[r2SCAN] Ga2LaPd5 (Immm, #71): real part of the dielectric constant at a wavelength of 633 nm = -1.4, ε″(633 nm) = 24
[r2SCAN] Ca2GeRhSn (C2/m, #12): real part of the dielectric constant at a wavelength of 633 nm = 1.6, ε″(633 nm) = 12
[r2SCAN] Ba2Ge2Sn (Cmmm, #65): real part of the dielectric constant at a wavelength of 633 nm = 2.1, ε″(633 nm) = 12
[r2SCAN] C2Hf4S (R-3m, #166): real part of the dielectric constant at a wavelength of 633 nm = -0.81, ε″(633 nm) = 15
[r2SCAN] AgIn2Mg2 (Amm2, #38): real part of the dielectric constant at a wavelength of 633 nm = -27, ε″(633 nm) = 26
[r2SCAN] AgNPdSr2 (P4/mmm, #123): real part of the dielectric constant at a wavelength of 633 nm = 5.2, ε″(633 nm) = 9.0
[r2SCAN] Ti2TaP2 (P4/mbm): real part of the dielectric constant at a wavelength of 633 nm = -3.3, ε″(633 nm) = 17
[r2SCAN] Ca8Cu2Mg (C2/m, #12): real part of the dielectric constant at a wavelength of 633 nm = -9.9, ε″(633 nm) = 6.2
[r2SCAN] Y2RuIrGa (Imm2): real part of the dielectric constant at a wavelength of 633 nm = 1.9, ε″(633 nm) = 15
[r2SCAN] AlAu2Pt (P4mm, #99): real part of the dielectric constant at a wavelength of 633 nm = -14, ε″(633 nm) = 10
[r2SCAN] Pt4Sb (Imma, #74): real part of the dielectric constant at a wavelength of 633 nm = -1.9, ε″(633 nm) = 33
[r2SCAN] Ga2Rh3Zn (P4/mmm, #123): real part of the dielectric constant at a wavelength of 633 nm = 3.3, ε″(633 nm) = 18
[r2SCAN+rVV10] Br3IRb (Pmmn, #59): real part of the dielectric constant at a wavelength of 633 nm = 6.2, ε″(633 nm) = 0.97
[r2SCAN] ordered Ba0.5Ca0.5Sn3 (P-6m2, #187): real part of the dielectric constant at a wavelength of 633 nm = -5.0, ε″(633 nm) = 26
[r2SCAN] AlCu (P213, #198): real part of the dielectric constant at a wavelength of 633 nm = -25, ε″(633 nm) = 53
[r2SCAN] InLi2Pt (F-43m, #216): real part of the dielectric constant at a wavelength of 633 nm = -13, ε″(633 nm) = 5.8
[r2SCAN] ThRh2 (P63/mmc): real part of the dielectric constant at a wavelength of 633 nm = 12, ε″(633 nm) = 31
[r2SCAN] CoNdSi (P4/nmm, #129): real part of the dielectric constant at a wavelength of 633 nm = 4.1, ε″(633 nm) = 17
[r2SCAN] Ca2Ir3CuSn4 (P-4m2): real part of the dielectric constant at a wavelength of 633 nm = -6.8, ε″(633 nm) = 9.3
[r2SCAN] AgBi2Pd5 (I4/mmm, #139): real part of the dielectric constant at a wavelength of 633 nm = -6.2, ε″(633 nm) = 25
[r2SCAN] Sc2MnAl (P4/mmm): real part of the dielectric constant at a wavelength of 633 nm = 2.0, ε″(633 nm) = 15
[r2SCAN] NO3Sc4 (Pm-3m, #221): real part of the dielectric constant at a wavelength of 633 nm = -8.9, ε″(633 nm) = 1.4
[r2SCAN] AuBaGa2 (Cmcm, #63): real part of the dielectric constant at a wavelength of 633 nm = -1.7, ε″(633 nm) = 14
[r2SCAN] CeFeNSi (P4/nmm, #129): real part of the dielectric constant at a wavelength of 633 nm = 5.4, ε″(633 nm) = 16
[r2SCAN] Ir2In2Ga (Ibam): real part of the dielectric constant at a wavelength of 633 nm = 4.2, ε″(633 nm) = 14
[r2SCAN] AsMg2Pd8 (P4/mmm, #123): real part of the dielectric constant at a wavelength of 633 nm = -7.2, ε″(633 nm) = 22
[r2SCAN] C2Cl3La6N (C2/m, #12): real part of the dielectric constant at a wavelength of 633 nm = 0.76, ε″(633 nm) = 4.1
[r2SCAN] In2Rh4YZn (P4/mmm, #123): real part of the dielectric constant at a wavelength of 633 nm = 0.61, ε″(633 nm) = 22
[r2SCAN] Al4LaTa2 (I4/mmm, #139): real part of the dielectric constant at a wavelength of 633 nm = 4.4, ε″(633 nm) = 19
[r2SCAN] ordered Mg0.5Zn0.5Zr (P4mm, #99): real part of the dielectric constant at a wavelength of 633 nm = -1.8, ε″(633 nm) = 23
[r2SCAN] NiScSi2 (Immm, #71): real part of the dielectric constant at a wavelength of 633 nm = 6.8, ε″(633 nm) = 19
[r2SCAN] Al5AuPtSr (Imm2, #44): real part of the dielectric constant at a wavelength of 633 nm = 3.5, ε″(633 nm) = 21